DFT results

Compound, Space group, Case, Functional, Remark, Result
Ag3Au4Al, #123, -, DFT-r2SCAN, -, shortest Au–Al bond length 2.68 Å; shortest Ag–Au bond length 2.89 Å
Sc3ZrCu8, #156, -, DFT-r2SCAN, -, (ρλ)_max (worst transport axis) 17.6 ×10⁻¹⁶ Ω m²
orthorhombic LaGaO3, Pnma, holes, HSE06 + spin-orbit coupling, -, thermoelectric power at 900 K and a carrier density of 1e+18 cm⁻³ 878 μV K⁻¹; thermoelectric power at 900 K and a carrier density of 1e+19 cm⁻³ 680 μV K⁻¹; thermoelectric power at 900 K and a carrier density of 1e+20 cm⁻³ 482 μV K⁻¹; thermoelectric power at 900 K and a carrier density of 1e+21 cm⁻³ 284 μV K⁻¹
V4WCr3, #47, -, DFT-r2SCAN, -, V 3d orbital occupancy per atom 3.9; normalized first moment of the occupied V 3d projected density of states about EF -1.63 eV; W 5d orbital occupancy per atom 5.1; normalized first moment of the occupied W 5d projected density of states about EF -2.31 eV; Cr 3d orbital occupancy per atom 5.2; normalized first moment of the occupied Cr 3d projected density of states about EF -1.62 eV
K2TeAt6, I4/m, -, PET-MAD-S 1.6 (machine-learned potential), -, C44 3.27 GPa; Poisson's ratio from the Hill-averaged bulk and shear moduli 0.327; longitudinal acoustic velocity (polycrystalline average) 1.532 km s⁻¹; transverse elastic wave velocity in the polycrystal 0.777 km s⁻¹; θD from the mean sound velocity 71.38 K
SrCeInBr6, P-31c, -, r2SCAN+U, -, shortest Ce–Br bond length 2.93 Å; shortest Sr–Br bond length 3.05 Å; shortest In–Br bond length 3.32 Å
La2Au7Al12, #147, -, DFT-r2SCAN, -, hyperbolic bandwidth 0.00 eV; ⟨ε2^inter⟩ (800–2500 nm) 38
A15 V3Sb, #223, -, DFT-PBEsol, -, min. optical phonon freq. at Γ (imag. as negative) 110.5 cm-1
Na3BeAlSi2O8, #18, p-type conduction, HSE06 + spin-orbit coupling, -, maximum power factor per unit relaxation time (PF/τ) at 300 K 24 ×10¹⁰ W/(m K² s); maximum power factor per unit relaxation time (PF/τ) at 600 K 23 ×10¹⁰ W/(m K² s); maximum power factor per unit relaxation time (PF/τ) at 900 K 20 ×10¹⁰ W/(m K² s)
PaPuGe2O8, I-4m2, -, DFT-r2SCAN, -, E above hull 54 meV/atom; cohesive energy of the solid 6.13 eV per atom; ρ 7.57 g/cm^3; formation enthalpy with spin-orbit coupling -2.790 eV per atom
NiAuCu2, #160, -, AM05, -, density of states within about 0.2 eV of the Fermi energy 0.596 states/eV per atom; mean carrier speed at the Fermi energy 4.929 10⁵ m/s; spin polarization around the Fermi energy -19.05 %; maximum local spin moment 0.196 μ_B
Y3CuGeSe7, #173, (10-10) facet, DFT-r2SCAN, -, specific surface energy 0.56 J/m^2
phase A (Mg7Si2O8(OH)6), -, -, DFT-r2SCAN, -, bulk modulus 105 GPa
TiMo3Si2C6, #156, +1.5% axial strain along [0001] at fixed cross-section, DFT-PBEsol, -, min. optical phonon freq. at Γ (imag. as negative) 45.69 cm-1
Ni2Te3O8, #15, -, Boltzmann equation in r2SCAN+U, -, "coherence fraction κC/κL at 300 K (r2SCAN+U, BTE) 10.00 %; average frequency-normalised phonon broadening at 300 K from r2SCAN+U Boltzmann transport calculations 2.20 %"
BaSrFe2O6, #123, "neutral missing barium atom, relative to the pure elements, supercell of 40 atoms", MS-B86bl, doubtful: it includes the strain energy of another functional's geometry, E_form 7.72 eV
Ge3Si, #11, "arsenic dopant on a germanium site (site 4 of 6), 1-in-24 replacement", r2SCAN+SOC, -, calculated energy separation between the highest filled and lowest empty states 0.000 eV
Mg2CdSe3, #9, "lithium dopant on a magnesium site, crystallographic site 4a located at 0, 0.08, 0", r2SCAN+rVV10 with HSE06 band edges, -, number of singly occupied orbitals in the +1 charge state 0.00; number of singly occupied orbitals in the 0 charge state 1; number of singly occupied orbitals in the -1 charge state 0.00
Ti5Co4Rh, P4/mmm, -, DFT-r2SCAN, -, shortest Ti–Co bond length 2.58 Å; shortest Ti–Rh bond length 2.68 Å
ErFe4B, #191, -, DFT-r2SCAN, -, mean Bader basin volume V_Bader of Er 14.8 Å3; mean Bader basin volume V_Bader of Fe 13.2 Å3; mean Bader basin volume V_Bader of B 9.6 Å3
CsAlTe3, #14, -, G₀W₀@r2SCAN (with r2SCAN's spin-orbit coupling added), -, calculated minimum direct band gap (G0W0+SOC) 2.72 eV; calculated minimum direct gap minus fundamental gap from G0W0 with spin-orbit coupling 0.12 eV
Sn2O3, #12, -, MACE-MPA-0+D3(BJ) (machine-learned potential), without LO-TO splitting, highest optical phonon frequency at Γ 572 cm-1
Ca2PdRuO6, #12, -, DFT-r2SCAN, -, C46 -14.3 GPa
SrAg2SnGe, #107, -, DFT-r2SCAN, -, Ge 4s orbital occupancy per atom 1.6; normalized first moment of the occupied Ge 4s projected density of states about EF -8.52 eV; Ge 4p orbital occupancy per atom 3.5; normalized first moment of the occupied Ge 4p projected density of states about EF -2.54 eV